B13C3N12 (P-3m1) was studied in r²SCANh, where its theoretical least direct gap equals 2.22 eV, its density equals 2.17 g/cm³ and its energy above competing phases equals 38 meV/atom.
Within HSE06 hybrid DFT, Sr2PtNi3 (R-3m) is found to have a lowest optical phonon at the zone centre (negative if imaginary) of 79.73 cm⁻¹.
Within r²SCAN+rVV10, HgCdTe2 (Cm) (300 K) is found to have a lattice thermal conductivity within one 100 nm grain (a) of 0.46 W/(m K), a lattice thermal conductivity within one 100 nm grain (b) of 0.60 W/(m K) and a lattice thermal conductivity within one 100 nm grain (c) of 0.50 W/(m K).
Hf2Ni2GaBi (I-42d) was studied in HSE06 with spin–orbit coupling, where its undoped Seebeck coefficient (300 K) equals -273 μV/K, its undoped Seebeck coefficient (600 K) equals -137 μV/K and its undoped Seebeck coefficient (900 K) equals -98 μV/K.
Within r²SCAN+rVV10, Ag2MgSiTe4 (I-42m) (300 K) is found to have a lattice thermal conductivity (a) of 1.1 W/(m K), a lattice thermal conductivity (b) of 1.1 W/(m K) and a lattice thermal conductivity (c) of 0.72 W/(m K).
Y3Ni6Ga2 (Im-3m) was studied in r2SCAN meta-GGA, where its bulk modulus equals 112 GPa.
ZnCdGeSe4 (I-4) was studied in PET-MAD-S 1.6 (machine-learned potential), where its bulk modulus equals 35 GPa.
CrBr2 (C2/m) was studied in r²SCAN+U+rVV10, where its rms displacement along one axis at 0 K (Cr) equals 0.054 Å and its rms displacement along one axis at 0 K (Br) equals 0.050 Å.
Within HISS, CoRhPt4Al6 (I4/mmm) is found to have a theoretical band gap of 0.0 eV.
Within r²SCAN+rVV10 with dielectric-dependent hybrid r²SCAN band edges, Si3Ge (112) (P-4m2) [diamond structure (110)] with a ZnGeAs2 (110) (I-42d) overlayer (remark: not checked against measurements) is found to have a valence offset (film less substrate) of -0.07 eV and a conduction offset (film less substrate) of 0.11 eV.
The (113) surface of MnFeGa (Pnma) was studied in r2SCAN meta-GGA, where its work function equals 4.3 eV.
Within HSE06 hybrid DFT, Cu2MgSnTe4 (Pmn21) is found to have a theoretical least direct gap of 1.03 eV, a theoretical band gap with spin-orbit coupling of 0.77 eV and a theoretical least direct gap with spin-orbit coupling of 0.80 eV.
Within GGA-PBEsol, Y3SiC (Pm-3m) is found to have a lowest optical phonon at the zone centre (negative if imaginary) of 128.2 cm⁻¹.
Sr16Hf7PoO32 (P2/m) was studied in r2SCAN meta-GGA, where its density equals 6.47 g/cm³, its energy above competing phases equals 25 meV/atom and its cohesive energy equals 6.25 eV/atom.
Within r2SCAN meta-GGA, TiSi(101)/Si(001) junction with Ni replacing Ti at the interface (1.69×10¹⁴ atoms/cm²) (remark: another sort of site lies lower; a lone dopant may differ; an idealized interface; this method failed its lab check) is found to have an electron barrier of 0.54 eV and a hole barrier of 0.24 eV.
Within r2SCAN meta-GGA, a C15 GdIr2(111) slab (terminated by half a plane of Gd, with 3 Ir beneath) is found to have a work function of 3.0 eV.
Within GGA-PBEsol, Rh6FeIr (P-6m2) (superlattice with a 1 + 1 repeat) is found to have a magnetic moment of 0.5 μB/atom.
LaSb5O12 (R-3m) was studied in r2SCAN meta-GGA, where its energy above hull equals 0.0 meV/atom, its cohesive energy equals 4.70 eV/atom, its density equals 6.12 g/cm³ and its formation energy with spin-orbit coupling equals -1.869 eV/atom.
Within r2SCAN meta-GGA, Sc2Zn3Ge (R-3m) is found to have a density of states within about 0.2 eV of the Fermi level of 0.613 states/eV per atom, a Drude plasma energy (mean over directions) of 4.196 eV, a Drude plasma energy (in the basal plane) of 4.061 eV, a Drude plasma energy (along c) of 4.452 eV, a resistivity times mean free path, ρλ (mean over directions) of 13.78 10⁻¹⁶ Ω m² and a resistivity times mean free path, ρλ (in the basal plane) of 12.99 10⁻¹⁶ Ω m².
Within r2SCAN meta-GGA, Zr5Pd4Zn (P4/mmm) is found to have an interband ε2 (0.5 eV) of 103, an interband ε2 (0.75 eV) of 49, an interband ε2 (1 eV) of 32, an interband ε2 (1.25 eV) of 24, an interband ε2 (1.5 eV) of 20 and an interband ε2 (2 eV) of 12.
Within r2SCAN meta-GGA, CdHg3SeS2Te (Cm) is found to have a volume of 29 Å³/atom.
a MnCu7Al2Si2(010) slab (P2/c) was studied in r2SCAN meta-GGA, where its work function equals 4.3 eV.
Within r2SCAN meta-GGA, SrInGa (C2/m) is found to have an interband ε2 (0.5 eV) of 26, an interband ε2 (0.75 eV) of 28, an interband ε2 (1 eV) of 29, an interband ε2 (1.25 eV) of 27, an interband ε2 (1.5 eV) of 27 and an interband ε2 (2 eV) of 30.
Within r2SCAN meta-GGA, hexagonal YInO3 (P63cm) is found to have an electronic permittivity of 4.05, an ionic permittivity of 8.58, a refractive index of 2.01, a birefringence of 0.029, a reflectance below the gap of 0.113 and an electronic polarisability of 8.43 Å³ per formula unit.